DFT results

With r2SCAN, we obtain for the 193Ir Mössbauer resonance in La6Ir4Ag in Cmcm, orthorhombic a mean isomer shift against Ir metal of 3.51 mm/s.

With r2SCAN, we obtain for the 193Ir Mössbauer resonance in Y2NbIr4Ga3 in P-4m2, tetragonal a mean isomer shift against Ir metal of 0.82 mm/s.

With r2SCAN, we obtain for the 193Ir Mössbauer resonance in Ba4Ir3Ag in Pm, monoclinic a mean isomer shift against Ir metal of 2.26 mm/s.

Calculations on the 193Ir Mössbauer resonance in WIr2 in Cmcm, orthorhombic with r2SCAN yield a mean isomer shift against Ir metal of 0.52 mm/s.

With r2SCAN, we obtain for the 193Ir Mössbauer resonance in LaIr2Si in I41/amd, tetragonal a mean isomer shift against Ir metal of 1.00 mm/s.